DFT results

Calculations on Cs2TiSe3 (space group Cmcm) with r²SCAN+rVV10 yield a density of 4.44 g/cm³, an energy above competing phases of -56 meV/atom and a cohesive energy of 3.95 eV/atom. With r2SCAN meta-GGA, we obtain for SnLaCsH (space group Cmcm) a density of 4.99 g/cm³, a cohesive energy of 3.08 eV/atom and a states at Fermi level of 0.424 per eV per atom. Calculations on K4Na5Lu9O18 (space group P-3m1) with r2SCAN meta-GGA yield a density of 7.00 g/cm³, an energy above competing phases of 3 meV/atom and a cohesive energy of 5.76 eV/atom. Calculations on tetragonal barium tungstate with DFT (PBEsol) yield a density of 6.49 g/cm³. Experimentally, it has a density of 6.4 g/cm³ (tetragonal).